First-principles data

* BaMgF4 (space group Cmcm): PET-OMAD-S (machine-learned potential) volume of the unit cell (Z = 4) 341.2 Å³
* Sr<sub>3</sub>In<sub>4</sub>O<sub>9</sub> (space group R32): N12 volume of the unit cell (hexagonal axes, Z = 3) 695.2 Å³
* NbW<sub>3</sub> (space group Fm-3m): r²SCAN volume of the unit cell (Z = 4) 261.7 Å³, volume per atom 16.36 Å³
* Au<sub>4</sub>Cu<sub>2</sub>Ga (space group I4/mmm): GGA-PBEsol volume of the unit cell (Z = 2) 225.8 Å³
* Nb2GeSe2 (space group R-3m): r2SCAN+D3(BJ) volume of the unit cell (hexagonal axes) 308.4 Å³, number of formula units Z 3, volume per atom 20.56 Å³
* HfPt<sub>2</sub>Al (space group Fm-3m): HSE12s volume of the unit cell 264.2 Å³, number of formula units Z 4
* WMo<sub>2</sub>VS<sub>8</sub> (space group Imm2): r2SCAN+D3(BJ) volume of the unit cell (24 atoms) 423.7 Å³
* La<sub>16</sub>FeIr<sub>7</sub>O<sub>48</sub> (space group P-1): r²SCAN volume of the unit cell 1046 Å³, number of atoms in the cell 72
* Heusler Co2FeSn (space group Fm-3m): GGA-PBEsol volume of the unit cell (16 atoms) 205.6 Å³, volume per atom 12.85 Å³
* α-tetrafluoromethane (space group C2/c): r2SCAN+D3(BJ) volume of the unit cell 252.8 Å³, number of formula units Z 4
* LaZnSi (space group P6<sub>3</sub>/mmc): LDA volume of the unit cell (Z = 2) 128.2 Å³
* Mg<sub>3</sub>Pd<sub>4</sub>Ga<sub>2</sub> (space group P-3m1): GGA-PBEsol volume of the unit cell 137.4 Å³, number of formula units Z 1
* Li3AlGa2O6 (space group P-31m): GGA-PBEsol volume of the unit cell 105.5 Å³, number of formula units Z 1, volume per atom 8.791 Å³
* BiCuNiO<sub>4</sub> (space group Imma): r2SCAN+U volume of the unit cell 342.7 Å³, number of formula units Z 4
* WRh2Al3 (space group P4/mmm): PET-MAD-S 1.6 (machine-learned potential) volume of the unit cell (Z = 1) 83.20 Å³, volume per atom 13.87 Å³
* LiYF<sub>4</sub> (lithium yttrium fluoride) (space group I4<sub>1</sub>/a): r²SCAN volume of the unit cell 285.4 Å³, number of formula units Z 4
* V4S6TeSe (space group P1): r2SCAN+D3(BJ) volume of the unit cell 225.1 Å³, number of atoms in the cell 12
* NaAuO2 (space group Cmcm): SevenNet-0 (machine-learned potential) volume of the unit cell (Z = 4) 253.9 Å³
* K2BeH4 (space group P-3m1): GGA-PBE volume of the unit cell 226.4 Å³, number of formula units Z 2
* SrAuO<sub>2</sub> (space group P4/mmm): SCAN volume of the unit cell 60.15 Å³, number of atoms in the cell 4
* Li<sub>4</sub>MgFe<sub>4</sub>Co<sub>2</sub>SiAs<sub>5</sub> (space group Cmm2): r²SCAN volume of the unit cell 545.7 Å³, number of formula units Z 2
* Ti<sub>3</sub>Ag<sub>3</sub>S<sub>8</sub> (space group R-3m): HISS+SOC volume of the unit cell (hexagonal axes) 843.0 Å³, number of atoms in the cell 42, volume per atom 20.07 Å³
* Mg<sub>3</sub>Sb<sub>2</sub>O<sub>8</sub> (space group R-3m): r2SCAN+D3(BJ) volume of the unit cell (hexagonal axes) 459.6 Å³, number of formula units Z 3
* Ga<sub>4</sub>PAs<sub>2</sub>Sb (space group P3m1): r²SCAN volume of the unit cell 188.5 Å³, number of atoms in the cell 8
* MgRhF<sub>6</sub> (space group P3): GGA-PBEsol volume of the unit cell 302.3 Å³, number of formula units Z 3
* TiSe<sub>2</sub> (titanium(IV) selenide) (space group P6<sub>3</sub>/mmc): r2SCAN+rVV10 volume of the unit cell (6 atoms) 135.0 Å³
* K<sub>2</sub>LiLaBr<sub>6</sub> (space group P2<sub>1</sub>/c): r2SCAN+rVV10 volume of the unit cell (20 atoms) 637.4 Å³, volume per atom 31.87 Å³
* KAgLa2S4 (space group Cmcm): r2SCAN+D3 volume of the unit cell (32 atoms) 848.6 Å³, volume per atom 26.52 Å³
* TaVMoSi<sub>6</sub> (space group P2): GGA-PBE volume of the unit cell 123.5 Å³, number of atoms in the cell 9
* MgAl<sub>2</sub>SiN<sub>4</sub> (space group I-42m): r2SCAN+rVV10 volume of the unit cell 167.2 Å³, number of atoms in the cell 16
* V<sub>3</sub>Mo<sub>5</sub> (space group Im-3m): r²SCAN volume of the unit cell (16 atoms) 234.4 Å³, volume per atom 14.65 Å³
* D022 titanium trialuminide: r²SCAN volume of the unit cell (Z = 2) 125.2 Å³